Computed values

* VO2F (space group P21/c): r²SCAN compression modulus 17 GPa
* orthorhombic Y3Os4Si12 (space group Cmce, #64): r²SCAN compression modulus 169 GPa